{"compound": "Ni2Zr3Sc2", "space_group": "C2/m, no. 12", "method": "r²SCAN", "cell volume [Å³]": 276.7, "number of atoms in the cell": 14}
{"compound": "LiCoAs2O7", "space_group": "C2", "method": "PBE+U", "unit cell volume (Z = 2) [Å³]": 261.1, "volume per atom [Å³]": 11.87}
{"compound": "Au4YLi", "space_group": "F-43m, no. 216", "method": "DFT-LDA", "volume of the conventional unit cell [Å³]": 447.1, "number of formula units Z": 4}
{"compound": "AgLa2Si3", "space_group": "P-6m2, no. 187", "method": "PET-OMat-S (machine-learned potential)", "unit cell volume [Å³]": 136.3, "number of formula units Z": 1}
{"compound": "Pb3Pt4Ti4Si", "space_group": "Amm2, no. 38", "method": "PET-OMAD-S (machine-learned potential)", "volume of the conventional unit cell [Å³]": 466.2, "number of formula units Z": 2, "volume per atom [Å³]": 19.42}
{"compound": "BaThRbCsS4", "space_group": "P2/m, no. 10", "method": "r2SCAN+SOC", "cell volume V [Å³]": 265.7, "number of formula units Z": 1}
{"compound": "Hg3AsS4Br", "space_group": "P6_3mc, no. 186", "method": "r2SCAN+D3", "unit cell volume [Å³]": 451.3, "number of formula units Z": 2, "volume per atom [Å³]": 25.07}
{"compound": "Ba2Pt3Si5", "space_group": "Ibam", "method": "GGA-PBE", "unit cell volume [Å³]": 789.2, "number of formula units Z": 4}
{"compound": "CoTaB", "space_group": "P2_1/m, no. 11", "method": "r²SCAN", "cell volume (18 atoms) [Å³]": 194.6, "volume per atom [Å³]": 10.81}
{"compound": "SnMgTl2Se4", "space_group": "P4_2/mcm, no. 132", "method": "r2SCAN+rVV10", "unit cell volume (Z = 2) [Å³]": 452.0}
{"compound": "Li2YAlSeS3", "space_group": "Pm", "method": "PET-OMat-S+D3(BJ) (machine-learned potential)", "conventional cell volume (8 atoms) [Å³]": 144.7}
{"compound": "Rh3NiMg8", "space_group": "C2/m, no. 12", "method": "SevenNet-l3i5 (machine-learned potential)", "volume of the conventional unit cell [Å³]": 408.7, "number of formula units Z": 2}
{"compound": "ZnCd2S3", "space_group": "P3m1, no. 156", "method": "Stillinger-Weber (force field)", "volume of the conventional unit cell [Å³]": 137.9, "number of formula units Z": 1}
{"compound": "MgPo", "space_group": "F-43m, no. 216", "method": "DFT-LDA", "conventional cell volume (Z = 4) [Å³]": 282.3}
{"compound": "Bi2RuLiO6", "space_group": "R3, no. 146", "method": "GGA-PBEsol", "remark": "not the ground state", "cell volume V (hexagonal axes) [Å³]": 369.6, "number of formula units Z": 3}
{"compound": "Sc5Sn3", "space_group": "P63/mcm", "method": "r²SCAN", "unit cell volume [Å³]": 374.7, "number of formula units Z": 2}
{"compound": "hcp Fe", "method": "SevenNet-l3i5 (machine-learned potential)", "conventional cell volume (2 atoms) [Å³]": 20.55}
{"compound": "HgCs6Te4", "space_group": "P6_3mc, no. 186", "method": "r2SCAN+rVV10", "unit cell volume (Z = 2) [Å³]": 1071}
{"compound": "GeSi3", "space_group": "P2/m, no. 10", "method": "GFN1-xTB (tight binding)", "unit-cell volume [Å³]": 180.3, "number of formula units Z": 2}
{"compound": "SbNbSe4", "space_group": "P-6m2, no. 187", "method": "DFT-LDA", "unit cell volume (6 atoms) [Å³]": 138.1}
{"compound": "RuBa2N2", "space_group": "I4/mmm, no. 139", "method": "r²SCAN", "unit cell volume (Z = 2) [Å³]": 226.8}
{"compound": "V2SeS", "space_group": "C2/m", "method": "GGA-PBEsol", "volume of the conventional unit cell [Å³]": 224.4, "number of formula units Z": 4, "volume per atom [Å³]": 14.02}
{"compound": "TiZr3Sb2", "space_group": "P-4m2, no. 115", "method": "r²SCAN", "conventional cell volume [Å³]": 130.0, "number of atoms in the cell": 6, "volume per atom [Å³]": 21.67}
{"compound": "SnC", "space_group": "P63mc", "method": "GGA-PBEsol", "unit cell volume [Å³]": 126.8, "number of atoms in the cell": 8}